First-principles data

Hf2(CN2)N2 (P-3m1); r2SCAN; C–N nearest-neighbor distance: 1.23 Å; Hf–N nearest-neighbor distance: 2.08 Å
monoclinic ScNb (P2₁/m); r2SCAN; shortest Nb–Nb distance: 2.76 Å; shortest Sc–Sc distance: 2.98 Å
rhombohedral CuInSeS (R3m); r2SCAN; Cu–S nearest-neighbor distance: 2.33 Å; Cu–Se nearest-neighbor distance: 2.40 Å; In–Se nearest-neighbor distance: 2.53 Å
BaSe2 (C2/m); r2SCAN+rVV10; shortest Se–Se distance: 2.44 Å; Ba–Se nearest-neighbor distance: 3.27 Å
VOCl3 (Pnma); r2SCAN+rVV10; V–O nearest-neighbor distance: 1.56 Å; V–Cl nearest-neighbor distance: 2.13 Å
orthorhombic SrCoSn₂ (Cmcm); r2SCAN; Co–Sn nearest-neighbor distance: 2.66 Å; Sr–Co nearest-neighbor distance: 3.26 Å
monoclinic Rb₃ZrS₃ (C2/m); r2SCAN+rVV10; Zr–S nearest-neighbor distance: 2.42 Å; Rb–S nearest-neighbor distance: 3.13 Å
orthorhombic YCo₂RhSi₂ (Imma); r2SCAN; Co–Si nearest-neighbor distance: 2.26 Å; Rh–Si nearest-neighbor distance: 2.43 Å; Y–Rh nearest-neighbor distance: 2.99 Å
SmTbO2Br2 (P4mm); r2SCAN+rVV10; Tb–O nearest-neighbor distance: 2.24 Å; Sm–O nearest-neighbor distance: 2.28 Å; Sm–Br nearest-neighbor distance: 3.17 Å; Tb–Br nearest-neighbor distance: 3.19 Å
triclinic C₁₅H₁₁Cl₂NO₄ (P-1); r2SCAN+rVV10; H–O nearest-neighbor distance: 0.98 Å; C–H nearest-neighbor distance: 1.08 Å; C–O nearest-neighbor distance: 1.22 Å; O–N nearest-neighbor distance: 1.23 Å; shortest C–C distance: 1.38 Å; C–Cl nearest-neighbor distance: 1.74 Å
orthorhombic Zr₂PtZn (Amm2); r2SCAN; Pt–Zn nearest-neighbor distance: 2.71 Å; Zr–Pt nearest-neighbor distance: 2.81 Å; Zr–Zn nearest-neighbor distance: 2.81 Å
CrSi2-type VGe₂; r2SCAN; shortest Ge–Ge distance: 2.59 Å; V–Ge nearest-neighbor distance: 2.59 Å
trigonal K₂SnAs₂O₆ (P-3m1); r2SCAN; As–O nearest-neighbor distance: 1.78 Å; Sn–O nearest-neighbor distance: 2.10 Å; K–O nearest-neighbor distance: 2.91 Å
Na3Ce2SmS6 (C2/m); r2SCAN; Sm–S nearest-neighbor distance: 2.82 Å; Ce–S nearest-neighbor distance: 2.86 Å; Na–S nearest-neighbor distance: 2.95 Å
Cs2BaCu2H6 (C2/m); r2SCAN; Cu–H nearest-neighbor distance: 1.59 Å; Ba–H nearest-neighbor distance: 2.62 Å; Cs–H nearest-neighbor distance: 3.12 Å
cubic Rb₂KIrF₆ (Fm-3m); r2SCAN; Ir–F nearest-neighbor distance: 2.01 Å; K–F nearest-neighbor distance: 2.47 Å; Rb–F nearest-neighbor distance: 3.17 Å
rhombohedral Co₂NiIrGa₄ (R-3m); r2SCAN; Co–Ga nearest-neighbor distance: 2.46 Å; Ni–Ga nearest-neighbor distance: 2.48 Å; Ir–Ga nearest-neighbor distance: 2.55 Å
orthorhombic V₅NiRh₆ (Immm); r2SCAN; V–Rh nearest-neighbor distance: 2.57 Å; Ni–Rh nearest-neighbor distance: 2.58 Å; shortest V–V distance: 2.62 Å
Sc2Cr4Fe3C3 (C2/c); r2SCAN; Cr–C nearest-neighbor distance: 1.92 Å; Sc–C nearest-neighbor distance: 2.29 Å; shortest Fe–Fe distance: 2.53 Å
δ-Ni₂Al₃; r2SCAN; Ni–Al nearest-neighbor distance: 2.42 Å
monoclinic RbAgBiBr₆ (C2); r2SCAN+rVV10; Ag–Br nearest-neighbor distance: 2.60 Å; Bi–Br nearest-neighbor distance: 2.77 Å; Rb–Br nearest-neighbor distance: 3.36 Å
NaCu2NiCl6 (P-1); r2SCAN+U; Cu–Cl nearest-neighbor distance: 2.34 Å; Ni–Cl nearest-neighbor distance: 2.38 Å; Na–Cl nearest-neighbor distance: 2.80 Å
NH₄Br phase IV; r2SCAN+rVV10; N–H nearest-neighbor distance: 1.03 Å; H–Br nearest-neighbor distance: 2.42 Å
Rh5IrAl6 (Cmmm); r2SCAN; Ir–Al nearest-neighbor distance: 2.58 Å; Rh–Al nearest-neighbor distance: 2.58 Å
SnTaV2O8 (Cmmm); r2SCAN+U; V–O nearest-neighbor distance: 1.96 Å; Ta–O nearest-neighbor distance: 1.98 Å; Sn–O nearest-neighbor distance: 2.03 Å
brannerite-type ZnV₂O₆; r2SCAN; V–O nearest-neighbor distance: 1.66 Å; Zn–O nearest-neighbor distance: 1.96 Å
FeRh5Cu2 (I4/mmm); r2SCAN; Rh–Cu nearest-neighbor distance: 2.62 Å; Fe–Rh nearest-neighbor distance: 2.64 Å; shortest Rh–Rh distance: 2.64 Å
orthorhombic La₂Ru₃Si₅ (Ibam); r2SCAN; Ru–Si nearest-neighbor distance: 2.45 Å; La–Si nearest-neighbor distance: 3.04 Å
tetragonal ZrNi₂Ir (P4/mmm); r2SCAN; shortest Ni–Ni distance: 2.69 Å; Zr–Ir nearest-neighbor distance: 2.69 Å
rhombohedral CrCl₃·6H₂O (R-3c); r2SCAN+U+rVV10; O–H nearest-neighbor distance: 0.99 Å; Cr–O nearest-neighbor distance: 1.97 Å; H–Cl nearest-neighbor distance: 2.02 Å
CsSb2Se4 (P-1); r2SCAN+rVV10; shortest Se–Se distance: 2.39 Å; Sb–Se nearest-neighbor distance: 2.57 Å; Cs–Se nearest-neighbor distance: 3.61 Å
rhombohedral Cd₄TeSe₃ (R3m); r2SCAN+rVV10; Cd–Se nearest-neighbor distance: 2.63 Å; Cd–Te nearest-neighbor distance: 2.77 Å